Crystal, Symmetry, System, Functional, Result, measured
Ba₂Y₂AgAuSe₂Te₄, Amm2, -, vdW-DF3-opt1, effective mass of electrons 0.61 m₀, -
MgAg₉In₂, P4/mmm, -, r2SCAN, ε_1 at 633 nm -19; dielectric loss factor ε″ at 633 nm wavelength 6.1, -
C₂H₇O₈P₂Yb, P1̄, -, r2SCAN+rVV10, C24 -4.2 GPa; C25 -2.8 GPa; C26 2.9 GPa; C34 8.7 GPa; C35 -4.5 GPa; C36 -6.5 GPa, -
Heusler Co₂VSi, -, -, "PBEsol+DMFT at 600 K with a fixed double counting, paramagnetic", DMFT spectral gap in the paramagnetic state 0.0 eV; DMFT mass enhancement 1/Z 1.87; coefficient of the T-linear electronic heat capacity per formula unit in DMFT 39.8 mJ/(mol K²); largest equal-time local moment ⟨m_z²⟩^(1/2) from dynamical mean-field theory (DMFT) 1.84 Bohr magnetons; largest PM-state long-lived site magnetic moment along one axis calculated with DMFT 0.60 Bohr magnetons, -
NaRa₂AmO₆, Fm3̄m, -, r2SCAN, calculated lowest direct bandgap 1.62 eV; calculated band gap with SOC 1.67 eV, -
SbO₂, P1, spin-unpolarized, r2SCAN, crystal density 5.54 g/cm3; cohesion energy 4.14 eV/atom, "SbO2 (cervantite, Pna21): density 6.64 g/cm³ (synthetic); SbO2 (phase not stated): cohesive energy 4.1853 eV per atom (0 K)"
C16H12O10, P-1, -, r2SCAN with spin–orbit coupling, energy separation of the spin-split valence bands 0.00 meV; valence-band spin-splitting strength α_v 0.00 eV Å; SOC-induced conduction-band spin splitting 0.00 meV; CB spin-splitting coefficient α 0.00 eV Å, -
In₀.₉₃₇₅Ga₀.₀₆₂₅As/In₀.₅₆₂₅Al₀.₄₃₇₅As₀.₈₇₅P₀.₁₂₅ on a (001) InAs substrate, -, -, HSE06 with spin–orbit coupling, conduction band discontinuity ΔE_c (positive if higher in the second layer) 0.612 eV; valence band discontinuity ΔE_v (positive if higher in the first layer) 0.122 eV; calculated bandgap of the first layer 0.277 eV; calculated bandgap of the second layer 1.01 eV, -
InSbSeTe₂, R3m, at 8 GPa, PET-OMAD-S+D3(BJ) (machine-learned potential), volume per atom 24.3 Å^3/atom, -
Nb₂N, P3̄m1, -, isotropic Eliashberg theory in r2SCAN, r2SCAN-based critical temperature within the isotropic Migdal–Eliashberg formalism 3.1 K, "Nb2N (hexagonal, P63/mmc): superconducting temperature 8.6 K"
Zr₂Cd, I4/mmm, -, r2SCAN, unscreened Drude plasma energy 4.15 eV; lowest unscreened intraband plasma energy over electric-field directions 3.89 eV; lowest volume plasmon energy E_p 13.39 eV; localized surface plasmon resonance quality factor −ε_1/ε_2 at 633 nm 0.14; solar absorptance α_s (opaque) 40 %; light transmittance τ_v of a 10 nm layer 23 %, -
V₈Cr₂Ir(403̄) surface, C2/m, "top layer V₈Cr₂Ir, then V₈Cr₂Ir", r2SCAN, out-of-plane displacement of outer chromium atoms (positive away from the slab centre) -0.17 Å; out-of-plane displacement of outer iridium atoms (positive away from the slab centre) -0.14 Å, -